| formula | space group | functional | Pu-site μ_spin magnitude (incl. SOC) [Bohr magnetons] | N-site μ_spin magnitude (incl. SOC) [Bohr magnetons] |
|---|---|---|---|---|
| Na2ThPuN4 | P2/m | DFT-r2SCAN | 2.12 | 0.13 |